Calculated properties

At the DFT-r2SCAN level, Ti2AlGe3 (space group #38) shows a mean interband ε2 from 800 to 2500 nm of 30.
At the r²SCAN+rVV10 level, MgZnBi (space group #12) shows a mean interband ε2 from 800 to 2500 nm of 21.
According to DFT-r2SCAN, V2WMn3 (space group #123) has a mean interband ε2 from 800 to 2500 nm of 34.
According to DFT-r2SCAN, HfNiAl3 (space group #62) has a mean interband ε2 from 800 to 2500 nm of 33.
At the DFT-r2SCAN level, Hf3Cu4Ga4 (space group Immm) shows a mean interband ε2 from 800 to 2500 nm of 34.
At the DFT-r2SCAN level, ZrCoP (space group #194) shows a mean interband ε2 from 800 to 2500 nm of 27.
At the DFT-r2SCAN level, Zr2MoPd (space group #123) shows a mean interband ε2 from 800 to 2500 nm of 42.
At the DFT-r2SCAN level, Hf2AlSn3 (space group #38) shows a mean interband ε2 from 800 to 2500 nm of 31.
At the DFT-r2SCAN level, IrPdPt2 (space group #123) shows a mean interband ε2 from 800 to 2500 nm of 81.
At the DFT-r2SCAN level, Ta4Cr3Fe (space group #47) shows a mean interband ε2 from 800 to 2500 nm of 32.
According to DFT-r2SCAN, La3MgPt8 (space group #160) has a mean interband ε2 from 800 to 2500 nm of 42.
According to DFT-r2SCAN, Y2RuIr3Si4 (space group #115) has a mean interband ε2 from 800 to 2500 nm of 33.
At the DFT-r2SCAN level, La2Ru2In (space group C2/c) shows a mean interband ε2 from 800 to 2500 nm of 32.
According to DFT-r2SCAN, CoIrPd (space group Pmmn) has a mean interband ε2 from 800 to 2500 nm of 78.
At the DFT-r2SCAN level, CuAlAsO (space group #129) shows a mean interband ε2 from 800 to 2500 nm of 8.3.
At the DFT-r2SCAN level, SmMn2Si2 (space group #139) shows a mean interband ε2 from 800 to 2500 nm of 21.
At the DFT-r2SCAN level, Co3Al4 (space group R-3m) shows a mean interband ε2 from 800 to 2500 nm of 8.9.
According to DFT-r2SCAN, LaPtCuSn2 (space group #129) has a mean interband ε2 from 800 to 2500 nm of 19.
According to DFT-r2SCAN, Sc5Zn4Al (space group #123) has a mean interband ε2 from 800 to 2500 nm of 13.
At the DFT-r2SCAN level, Ir2TaSi (space group #63) shows a mean interband ε2 from 800 to 2500 nm of 20.
At the DFT-r2SCAN level, Sc2ZrNi4Ge2Si2 (space group #71) shows a mean interband ε2 from 800 to 2500 nm of 26.
At the DFT-r2SCAN level, Y6GeC2S3 (space group #12) shows a mean interband ε2 from 800 to 2500 nm of 8.9.
At the DFT-r2SCAN level, Cr2N (space group #141) shows a mean interband ε2 from 800 to 2500 nm of 18.
At the DFT-r2SCAN level, TiPtCu (space group #63) shows a mean interband ε2 from 800 to 2500 nm of 22.